Computed values

r2SCAN+SOC run on CdTe2Zn (space group P3m1, trigonal) finished: intrinsic S at 600 K = -571 μV K⁻¹, intrinsic S at 900 K = -398 μV K⁻¹
r2SCAN run on CsKNaSb (space group P-3m1, trigonal) finished: hole effective mass mh* harmonically averaged over directions = 0.878 m0, Hill-averaged shear modulus GH = 8.74 GPa, VRH Young's modulus = 21.57 GPa, C11 = 28.73 GPa, C12 = 9.05 GPa
r2SCAN run on Al5Cu7Zr (space group Imm2, orthorhombic) finished: mass density = 6.33 g cm⁻³, energy above the lowest-energy combination of other phases = 9 meV/atom, cohesive energy per atom = 4.24 eV atom⁻¹, DOS at EF = 0.26 per eV per atom
r2SCAN run on Ru2GeAs (space group Pmc21), 99Ru Mössbauer spectrum finished: ⟨δ⟩ relative to Ru metal = -0.61 mm/s